Simulation summary

r2SCAN meta-GGA gives MnFe7 (space group I4/mmm, No. 139) a worst-axis ρ0λ of 12.2 ×10⁻¹⁶ Ω m² and a degree of spin polarization of the current of 56 %.
r²SCAN+U gives CoAm2O4 (space group P-1, No. 2) a worst-axis ρ0λ of 164 ×10⁻¹⁶ Ω m² and a degree of spin polarization of the current of -64 %.
r2SCAN meta-GGA gives Fe2Rh (space group Cmmm, No. 65) a worst-axis ρ0λ of 21.5 ×10⁻¹⁶ Ω m² and a degree of spin polarization of the current of 86 %.
r2SCAN meta-GGA predicts that Sc4GeC2Bi (space group P-6m2, No. 187) has a worst-axis ρ0λ of 151 ×10⁻¹⁶ Ω m².
r2SCAN meta-GGA gives SrRh3BAs (space group Cmcm) a worst-axis ρ0λ of 35.4 ×10⁻¹⁶ Ω m².
r2SCAN meta-GGA gives Nb8Fe2PdSb4 (space group I-42m, No. 121) a worst-axis ρ0λ of 57.7 ×10⁻¹⁶ Ω m².
r2SCAN meta-GGA predicts that HfZrCo (space group Fmmm) has a worst-axis ρ0λ of 21.2 ×10⁻¹⁶ Ω m².
r2SCAN meta-GGA predicts that Zr2Ni2Zn (space group P4/mbm, No. 127) has a worst-axis ρ0λ of 15.0 ×10⁻¹⁶ Ω m².
r2SCAN meta-GGA predicts that La6MgZn5 (space group Immm, No. 71) has a worst-axis ρ0λ of 20.2 ×10⁻¹⁶ Ω m².
r2SCAN meta-GGA predicts that YScGe (space group P-62m, No. 189) has a worst-axis ρ0λ of 81.4 ×10⁻¹⁶ Ω m² and a degree of spin polarization of the current of 63 %.
r2SCAN meta-GGA gives Sr2MnPd4Ge3 (space group P-4m2, No. 115) a worst-axis ρ0λ of 62.7 ×10⁻¹⁶ Ω m².
r2SCAN meta-GGA gives Au2Zn2Sn (space group P4/mbm, No. 127) a worst-axis ρ0λ of 10.7 ×10⁻¹⁶ Ω m².
r2SCAN meta-GGA gives Ca2Pd12Si7 (space group P-3, No. 147) a worst-axis ρ0λ of 36.3 ×10⁻¹⁶ Ω m².
r2SCAN meta-GGA gives TiNb2Pd (space group P4mm, No. 99) a worst-axis ρ0λ of 17.0 ×10⁻¹⁶ Ω m².
r²SCAN+rVV10 predicts that BiCu2Se3 (space group Cc, No. 9) has a worst-axis ρ0λ of 28.9 ×10⁻¹⁶ Ω m².
r²SCAN+U gives BaCr3(BO3)4 (space group R32, No. 155) a worst-axis ρ0λ of 101 ×10⁻¹⁶ Ω m² and a degree of spin polarization of the current of 100 %.